Simulation summary

| crystal | space group | method | result |
|---|---|---|---|
| Li3CePu2Se6 | C2/m | r²SCAN | sizes of spin moments (with spin-orbit coupling, Ce) 1.00 μB; sizes of spin moments (with spin-orbit coupling, Pu) 4.64 μB |
| K2NaPuF6 | P21/c | r²SCAN | sizes of spin moments (with spin-orbit coupling, Pu) 4.22 μB; net spin moment (with spin-orbit coupling) 4.86 μB per formula unit |
| Hf2FeIr | P4/mmm | r²SCAN | sizes of spin moments (with spin-orbit coupling, Hf) 0.19 μB; sizes of spin moments (with spin-orbit coupling, Fe) 1.57 μB; sizes of spin moments (with spin-orbit coupling, Ir) 0.18 μB; net spin moment (with spin-orbit coupling) 0.93 μB per formula unit |
| ScZrAu2 | P4/mmm | r²SCAN | sizes of spin moments (with spin-orbit coupling, Zr) 0.21 μB |